DFT results

Crystal, Space group, Functional, Result
C15H16N4O2, P-1, r2SCAN+rVV10, average net Bader charge per C atom 0.28 e; average net Bader charge per H atom 0.22 e; average net Bader charge per O atom -1.24 e; average net Bader charge per N atom -1.31 e
Sn4Se3S2, C2/m, r2SCAN+rVV10, average net Bader charge per Sn atom 1.09 e; average net Bader charge per Se atom -0.82 e; average net Bader charge per S atom -0.95 e
K5AgO2Cl2, Cmmm, r2SCAN+rVV10, average net Bader charge per K atom 0.82 e; average net Bader charge per Ag atom 0.26 e; average net Bader charge per O atom -1.31 e; average net Bader charge per Cl atom -0.86 e
Cs3Cd2Br3Cl4, Immm, r2SCAN+rVV10, average net Bader charge per Cs atom 0.87 e; average net Bader charge per Cd atom 1.17 e; average net Bader charge per Br atom -0.66 e; average net Bader charge per Cl atom -0.74 e
C12H12BBrCdN8, P4/n, r2SCAN+rVV10, average net Bader charge per Cd atom 1.26 e; average net Bader charge per B atom 2.32 e; average net Bader charge per C atom 0.61 e; average net Bader charge per N atom -1.44 e; average net Bader charge per H atom 0.11 e; average net Bader charge per Br atom -0.72 e
CHF2KO4S2, P21/c, r2SCAN+rVV10, average net Bader charge per K atom 0.91 e; average net Bader charge per H atom 0.18 e; average net Bader charge per C atom -0.53 e; average net Bader charge per S atom 3.21 e; average net Bader charge per O atom -1.38 e; average net Bader charge per F atom -0.72 e
Au3InGe, P21/m, r2SCAN meta-GGA, average net Bader charge per Au atom -0.42 e; average net Bader charge per In atom 0.78 e; average net Bader charge per Ge atom 0.50 e
Fe3Ni4Zn, Pmmm, r2SCAN meta-GGA, average net Bader charge per Fe atom 0.36 e; average net Bader charge per Ni atom -0.31 e; average net Bader charge per Zn atom 0.17 e
K5PPo, P4/mmm, r2SCAN+rVV10, average net Bader charge per K atom 0.72 e; average net Bader charge per P atom -2.06 e; average net Bader charge per Po atom -1.55 e
Mg3Pt2, C2/m, r2SCAN meta-GGA, average net Bader charge per Mg atom 1.58 e; average net Bader charge per Pt atom -2.38 e
SrYAgSeS2, Cmcm, r2SCAN meta-GGA, average net Bader charge per Ag atom 0.14 e; average net Bader charge per Sr atom 1.56 e; average net Bader charge per Y atom 2.01 e; average net Bader charge per Se atom -1.15 e; average net Bader charge per S atom -1.28 e
SrPdGa11, C2/m, r2SCAN meta-GGA, average net Bader charge per Sr atom 1.38 e; average net Bader charge per Pd atom -0.73 e; average net Bader charge per Ga atom -0.06 e
BaSrMnTe3, Pnma, r2SCAN+rVV10, average net Bader charge per Ba atom 1.41 e; average net Bader charge per Sr atom 1.51 e; average net Bader charge per Mn atom 0.90 e; average net Bader charge per Te atom -1.27 e
ZnMn2O4, I41/a, r2SCAN+U, average net Bader charge per Zn atom 1.35 e; average net Bader charge per Mn atom 1.82 e; average net Bader charge per O atom -1.25 e
MnCu5Au6, P2/m, r2SCAN meta-GGA, average net Bader charge per Mn atom 1.03 e; average net Bader charge per Cu atom 0.34 e; average net Bader charge per Au atom -0.45 e
Cd3TeO6, R-3, r2SCAN meta-GGA, average net Bader charge per Cd atom 1.36 e; average net Bader charge per Te atom 3.39 e; average net Bader charge per O atom -1.25 e